HSE06 predicts that Pb4Zr3TiO12 in Cm has a unit cell volume of 568.8 Å³ and a number of atoms in the cell of 40.
r2SCAN predicts that CeTeO5 in C2/c has a unit cell volume (Z = 4) of 397.0 Å³.
PET-OMat-S (machine-learned potential) gives fcc Ir in Fm-3m, No. 225 a unit cell volume (4 atoms) of 58.06 Å³.
r²SCAN+U+rVV10 predicts that Ag$_{3}$CuCl$_{8}$ in C2/m, No. 12 has a unit cell volume of 559.7 Å³, a number of atoms in the cell of 24 and a volume per atom of 23.32 Å³.
SevenNet-l3i5+D3(BJ) (machine-learned potential) gives chalcopyrite CuGaSe$_{2}$ a unit cell volume (Z = 4) of 347.1 Å³.
r²SCAN+rVV10 predicts that Zr$_{3}$CTe in Pnma, No. 62 has a unit cell volume of 372.0 Å³ and a number of formula units Z of 4.
r2SCAN gives Sn3CdS4 in Pm-3m a unit cell volume of 186.4 Å³ and a number of formula units Z of 1.
PET-OMat-S (machine-learned potential) gives BeHg$_{3}$Te$_{4}$ in Amm2, No. 38 a unit cell volume (Z = 2) of 527.9 Å³.
r2SCAN gives Li$_{3}$Ba$_{2}$TaN$_{4}$ in C2/c, No. 15 a unit cell volume of 616.1 Å³ and a number of formula units Z of 4.
PBEsol gives BiS$_{2}$ in P-1, No. 2 a unit cell volume (Z = 2) of 157.5 Å³.
r2SCAN gives Mg$_{7}$Sn$_{5}$ in C2/m, No. 12 a unit cell volume of 621.4 Å³ and a number of formula units Z of 2.
r2SCAN predicts that MnFeCo$_{2}$ in P4/mmm, No. 123 has a unit cell volume of 45.92 Å³ and a number of atoms in the cell of 4.
PET-MAD-S 1.6 (machine-learned potential) gives Zn$_{2}$SeTe in P3m1, No. 156 a unit cell volume of 307.4 Å³ and a number of formula units Z of 3.
r2SCAN gives Ba$_{7}$LaTa$_{15}$TcO$_{48}$ in P3, No. 143 a unit cell volume (72 atoms) of 1107 Å³.
LDA gives MgAg$_{2}$ in Immm, No. 71 a unit cell volume of 99.56 Å³ and a number of formula units Z of 2.
r²SCAN+rVV10 gives Sr$_{2}$Fe$_{2}$O$_{5}$ in I4/mmm, No. 139 a unit cell volume (18 atoms) of 238.9 Å³.
AM05 predicts that InGaNBi in P3m1 has a unit cell volume (4 atoms) of 90.30 Å³.
PBEsol predicts that Ca$_{2}$Pd$_{6}$Sb in C2/m, No. 12 has a unit cell volume (Z = 2) of 334.8 Å³.
r2SCAN gives Ca$_{2}$AuBi in Fm-3m, No. 225 a unit cell volume (Z = 4) of 436.3 Å³ and a volume per atom of 27.27 Å³.
TPSS predicts that Be$_{2}$Si$_{2}$BiAs$_{3}$ in C2, No. 5 has a unit cell volume (Z = 2) of 337.4 Å³ and a volume per atom of 21.09 Å³.
PET-OMAD-S (machine-learned potential) gives Au$_{2}$Al$_{3}$ in P-3m1, No. 164 a unit cell volume of 87.87 Å³, a number of atoms in the cell of 5 and a volume per atom of 17.57 Å³.
r²SCAN+rVV10 predicts that Pb$_{7}$Bi$_{4}$Se$_{13}$ in C2/m, No. 12 has a unit cell volume (Z = 2) of 1398 Å³.
PBEsol predicts that Sr$_{2}$AlNbO$_{6}$ in P4/mmm, No. 123 has a unit cell volume of 119.5 Å³, a number of formula units Z of 1 and a volume per atom of 11.95 Å³.
rSCAN predicts that MgCdO$_{2}$ in P4/mmm, No. 123 has a unit cell volume of 46.31 Å³, a number of formula units Z of 1 and a volume per atom of 11.58 Å³.